Simulation summary

Calculations on monoclinic ordered ZnS0.75Te0.25 (Cm) with PBE yield a volume of the conventional unit cell (16 atoms) of 360.8 Å³ and a volume per atom of 22.55 Å³.
Calculations on tetragonal CsO2 (I4/mmm) with LDA yield a volume of the conventional unit cell of 122.3 Å³ and a number of formula units Z of 2.
With r2SCAN, we obtain for monoclinic Rb4PdO4 (C2/m) a conventional cell volume (18 atoms) of 376.9 Å³.
Calculations on cubic Hf6ZrTiN2 (Fm-3m) with MS-B86bl yield a cell volume of 710.6 Å³ and a number of formula units Z of 4.
With r²SCAN+rVV10, we obtain for LaBiSnS5 (P2/m) a unit cell volume (16 atoms) of 355.7 Å³ and a volume per atom of 22.23 Å³.
With r2SCAN, we obtain for Ti2InC (P63/mmc) a cell volume of 120.6 Å³ and a number of formula units Z of 2.
With r²SCAN+rVV10, we obtain for monoclinic LiZnAuBr4 (Pc) a conventional cell volume of 398.0 Å³ and a number of formula units Z of 2.
Calculations on AgPt2S3 (P42/mmc) with r2SCAN yield a cell volume V of 239.3 Å³, a number of atoms in the cell of 12 and a volume per atom of 19.94 Å³.
Calculations on tetragonal CsKHgSe2 (I-4m2) with r2SCAN yield a unit cell volume of 346.7 Å³ and a number of formula units Z of 2.
Calculations on Ti4CSb2 (I4/mmm) with PBEsol yield a cell volume V of 235.6 Å³ and a number of formula units Z of 2.
Calculations on hexagonal Cu2SnBi (P-6m2) with PET-OMat-S (machine-learned potential) yield a unit cell volume (4 atoms) of 82.25 Å³.
With PET-OMAD-S+D3(BJ) (machine-learned potential), we obtain for trigonal Hg3SeTe2 (P3m1) a volume of the unit cell of 377.6 Å³ and a number of formula units Z of 2.
With PBEsol, we obtain for orthorhombic potassium cyanide (Pmmn) a cell volume V of 133.0 Å³, a number of atoms in the cell of 6 and a volume per atom of 22.17 Å³.
Calculations on KLaS2 (R-3m) with HSE06 yield a conventional cell volume (hexagonal axes, Z = 3) of 350.0 Å³.
Calculations on trigonal Mn2FeBe3 (P-3m1) with r2SCAN yield a cell volume of 58.86 Å³ and a number of formula units Z of 1.
With r²SCAN+rVV10, we obtain for tetragonal RhCu3 (I4/mmm) a unit-cell volume (8 atoms) of 96.70 Å³ and a volume per atom of 12.09 Å³.